We ran r2SCAN meta-GGA on CuAg₂Ga₈ (space group Immm, No. 71) and found that its Fermi-level density of states is 0.30 per eV per atom.
We ran r2SCAN meta-GGA on Sr₂RhZn₅ (space group I4mm, No. 107) and found that its Drude plasma frequency is 3.43 eV, its √⟨v_F²⟩ is 4.38 ×10⁵ m/s, its ρλ is 19.3 ×10⁻¹⁶ Ω m², its minimum plasma energy ħω_p is 2.30 eV, its ħω_p (max) is 3.88 eV and its ρ × λ (best axis) is 15.2 ×10⁻¹⁶ Ω m².
We ran r2SCAN meta-GGA on Zr₇O₁₁N₂ (space group P1, No. 1) and found that its high-frequency dielectric constant ε∞ is 5.54, its ε_ionic is 25.6, its refractive index is 2.35, its refractive index anisotropy (Δn) is 0.023, its normal-incidence reflectivity from ε∞ is 0.163 and its clamped-ion polarisability is 33.8 Å³ per formula unit.
We ran r²SCAN+U on AgCuRhO₄ (space group Imma, No. 74) and found that its distance between the nearest copper and oxygen atoms is 1.94 Å, its distance between the nearest rhodium and oxygen atoms is 1.97 Å and its distance between the nearest silver and oxygen atoms is 2.18 Å.